compound, symmetry, method, remark, result
ZnBiAgO4, Imma, r2SCAN + spin-orbit coupling, "The undoped crystal's own electrons and holes change the coefficient by 10 μV/K or more up to 10²¹ per cm³ at 300 K, up to 10²¹ at 600 K and up to 10²¹ at 900 K, and the second set's often at heavier doping and lower temperature too. Those values, of which some even have their sign reversed, hang on the overlap, and on giving electrons and holes the same relaxation time. r2SCAN can close a real gap. HSE06 gives these bands a gap of 0.37 eV; The holes are so heavy that they may hop rather than move in bands, which the calculation assumes", undoped Seebeck coefficient at room temperature -32 μV/K; undoped Seebeck coefficient at 600 K -59 μV/K; undoped Seebeck coefficient at 900 K -69 μV/K
Pt2Mg9La, I4_1/amd, r2SCAN, -, density of states at the Fermi level 0.58 per eV per atom
C24H40FeN2O4, P-1, r2SCAN+rVV10, -, me* along [110] 14 m₀
Hg3Dy2, P2_1/m, r2SCAN, 4f moments left out, net magnetization 0.00 μ_B/atom